First-principles data

crystal & space group & method & result \\
\hline
ZrO2 & C2/m & optPBE-vdW & volume of the conventional unit cell (Z = 8) 364.4 Å³ \\
L10 NiFe & P4/mmm & DFT-PBEsol & volume of the conventional unit cell 21.49 Å³; number of formula units Z 1 \\
Ba$_2$AgGa$_3$Al$_4$ & P$\bar{4}$m2 & DFT-r2SCAN & volume of the conventional unit cell (10 atoms) 228.3 Å³ \\
LaFeO$_3$ & Pm$\bar{3}$m & DFT-PBEsol & volume of the conventional unit cell 55.16 Å³; number of atoms in the cell 5 \\
Mg$_3$N$_2$ & Amm2 & DFT-r2SCAN & volume of the conventional unit cell (10 atoms) 141.7 Å³ \\
EuRu$_4$P$_{12}$ & Im$\bar{3}$ & DFT-r2SCAN & volume of the conventional unit cell (34 atoms) 525.2 Å³ \\
NiZnPBr & R3m & DFT (LDA) & volume of the conventional unit cell (hexagonal axes, Z = 3) 189.0 Å³ \\
Ti$_3$AuIn$_2$ & P4/mmm & DFT-r2SCAN & volume of the conventional unit cell (6 atoms) 109.4 Å³ \\